DFT results

Nb2CH (P-3m1) / PBEsol / total magnetic moment per formula unit: 0.00 μB
cubic perovskite CaMoO3 / r²SCAN / total magnetic moment per formula unit: 0.00 μB
CuMnNa2O4 (C2/m) / r²SCAN+U (remark: the magnetic order is undecided) / total magnetic moment per formula unit: 2.0 μB
La3Mn2Sn7 (P2/m) / PBE / total magnetic moment per formula unit: 0.00 μB
Co5MnPt2 (I4/mmm) / MS-B86bl (remark: another spin order may be lower) / total magnetic moment per formula unit: 13.58 μB
PdMoO4 (P42/m) / HSE06 / total magnetic moment per formula unit: 0.00 μB
Y3IrTe2 (C2/m) / r²SCAN / total magnetic moment per formula unit: 0.00 μB
CoHg2Ni (P4/mmm) / HSE06 (remark: not the ground state) / total magnetic moment per formula unit: 2.42 μB